Computed values

Pd6FeCoAg4 in I4/mmm
functional: rVV10
remark: not the ground state; doubtful: it includes the strain energy of another functional's geometry
E_mix (ref. Pd3FeAg2 and Pd3CoAg2, both P4/mmm): -9.508 meV/atom